Task: estimate the PBEsol result for TaNbGe [Fmmm] (+2% uniaxial strain along [001]).
Answer: lowest optical phonon frequency at Γ (imaginary shown as negative) 86.41 cm-1

Task: estimate the Stillinger-Weber (force field) result for Cd3ZnSeTe3 [P3m1].
Answer: elastic modulus C$_{44}$ 19.19 GPa, ν (Hill average) 0.300, isotropic aggregate V$_{P}$ 3.653 km/s, speed of sound (shear waves, polycrystal) 1.954 km/s and Debye temperature derived from elastic moduli 207.1 K